DFT-r2SCAN predicts that Mg₂NF (I4₁/amd, tetragonal) has a mean electron mass of 0.32 electron masses. r2SCAN+rVV10 gives C15H10Br2N2O2 (P-1) a mean electron mass of 15.00 electron masses.